crystal & space group & functional & result \\
\hline
LaAgCdF$_{6}$ & P4$_{2}$nm & r2SCAN & electron density-of-states effective mass 0.58 m0; N$_{C}$ (300 K) 1.1e+19 cm^-3; energy of the next conduction band above the lowest one 1.05 eV; effective hole mass 8.2 m0; hole density-of-states effective mass 25 m0; N$_{v}$ at 300 K 3.1e+21 cm^-3 \\
Ba$_{2}$CdF$_{6}$ & Immm & r2SCAN & electron density-of-states effective mass 0.60 m0; N$_{C}$ (300 K) 1.2e+19 cm^-3; energy of the next conduction band above the lowest one 2.31 eV; effective hole mass 8.5 m0; hole density-of-states effective mass 13 m0; N$_{v}$ at 300 K 1.2e+21 cm^-3 \\
Cs$_{2}$N$_{2}$Te & R$\bar{3}$m & r2SCAN+rVV10 & electron density-of-states effective mass 2.6 m0; N$_{C}$ (300 K) 1e+20 cm^-3; energy of the next conduction band above the lowest one 0.00 eV; effective hole mass 2.0 m0; hole density-of-states effective mass 5.3 m0; N$_{v}$ at 300 K 3.1e+20 cm^-3 \\
SrTc$_{2}$O$_{8}$ & R$\bar{3}$ & r2SCAN & electron density-of-states effective mass 6.4 m0; N$_{C}$ (300 K) 4.1e+20 cm^-3; energy of the next conduction band above the lowest one 0.12 eV; effective hole mass 9.0 m0; hole density-of-states effective mass 22 m0; N$_{v}$ at 300 K 2.6e+21 cm^-3 \\
Mg$_{3}$MnS$_{4}$ & P$\bar{4}$3m & r2SCAN & electron density-of-states effective mass 1.2 m0; N$_{C}$ (300 K) 3.5e+19 cm^-3; separation between the lowest conduction band and the next one of the same spin 0.08 eV; effective hole mass 1.5 m0; hole density-of-states effective mass 4.2 m0; N$_{v}$ at 300 K 2.2e+20 cm^-3 \\
Ba3CaU2S9 & P-3m1 & r2SCAN+rVV10 & electron density-of-states effective mass 4.8 m0; N$_{C}$ (300 K) 2.6e+20 cm^-3; separation between the lowest conduction band and the next one of the same spin 0.07 eV; hole density-of-states effective mass 29 m0; N$_{v}$ at 300 K 3.9e+21 cm^-3; spacing between the uppermost valence band and the next one of like spin 0.18 eV \\
UICl2 & Cmcm & r2SCAN+rVV10 & electron density-of-states effective mass 0.75 m0; N$_{C}$ (300 K) 1.6e+19 cm^-3; separation between the lowest conduction band and the next one of the same spin 0.13 eV; energy distance to the bottom of the conduction band of opposite spin 0.48 eV; effective hole mass 5.3 m0; hole density-of-states effective mass 4.4 m0 \\
C$_{12}$H$_{10}$ClN$_{3}$O$_{4}$ & P$\bar{1}$ & r2SCAN+rVV10 & electron density-of-states effective mass 9.7 m0; N$_{C}$ (300 K) 7.6e+20 cm^-3; energy of the next conduction band above the lowest one 0.06 eV; effective hole mass 5.8 m0; hole density-of-states effective mass 7.3 m0; N$_{v}$ at 300 K 5e+20 cm^-3 \\
Sr$_{3}$Ir$_{2}$H$_{12}$ & P$\bar{3}$m1 & r2SCAN & electron density-of-states effective mass 3.5 m0; N$_{C}$ (300 K) 1.6e+20 cm^-3; energy of the next conduction band above the lowest one 0.66 eV; effective hole mass 8.9 m0; hole density-of-states effective mass 18 m0; N$_{v}$ at 300 K 1.9e+21 cm^-3 \\
NaCmTiO$_{4}$ & P4/nmm & r2SCAN & electron density-of-states effective mass 2.4 m0; N$_{C}$ (300 K) 9.6e+19 cm^-3; separation between the lowest conduction band and the next one of the same spin 0.00 eV; effective hole mass 2.2 m0; hole density-of-states effective mass 7.6 m0; N$_{v}$ at 300 K 5.2e+20 cm^-3 \\
RbY$_{2}$InS$_{4}$ & P$\bar{6}$m2 & r2SCAN+rVV10 & electron density-of-states effective mass 3.3 m0; N$_{C}$ (300 K) 1.5e+20 cm^-3; energy of the next conduction band above the lowest one 0.09 eV; effective hole mass 1.0 m0; hole density-of-states effective mass 1.6 m0; N$_{v}$ at 300 K 5.3e+19 cm^-3 \\
TaBrCl$_{4}$ & P$\bar{1}$ & r2SCAN+rVV10 & electron density-of-states effective mass 9.7 m0; N$_{C}$ (300 K) 7.6e+20 cm^-3; energy of the next conduction band above the lowest one 0.06 eV; effective hole mass 11 m0; hole density-of-states effective mass 12 m0; N$_{v}$ at 300 K 1.1e+21 cm^-3 \\
K$_{7}$BaY$_{2}$B$_{15}$O$_{30}$ & R32 & r2SCAN & electron density-of-states effective mass 0.64 m0; N$_{C}$ (300 K) 1.3e+19 cm^-3; energy of the next conduction band above the lowest one 0.91 eV; effective hole mass 5.9 m0; hole density-of-states effective mass 13 m0; N$_{v}$ at 300 K 1.1e+21 cm^-3 \\
MnTaNbO6 & P42nm & r2SCAN+U & electron density-of-states effective mass 2.2 m0; N$_{C}$ (300 K) 8.4e+19 cm^-3; separation between the lowest conduction band and the next one of the same spin 0.05 eV; effective hole mass 4.1 m0; hole density-of-states effective mass 3.2 m0; N$_{v}$ at 300 K 1.4e+20 cm^-3 \\
RbCeTa$_{2}$O$_{7}$ & P4/mmm & r2SCAN+U & electron density-of-states effective mass 1.3 m0; N$_{C}$ (300 K) 3.5e+19 cm^-3; separation between the lowest conduction band and the next one of the same spin 0.18 eV; hole density-of-states effective mass 33 m0; N$_{v}$ at 300 K 4.7e+21 cm^-3; spacing between the uppermost valence band and the next one of like spin 1.55 eV \\
MnFeSbO6 & P42nm & r2SCAN+U & electron density-of-states effective mass 6.4 m0; N$_{C}$ (300 K) 4.1e+20 cm^-3; separation between the lowest conduction band and the next one of the same spin 0.00 eV; effective hole mass 1.7 m0; hole density-of-states effective mass 1.7 m0; N$_{v}$ at 300 K 5.4e+19 cm^-3 \\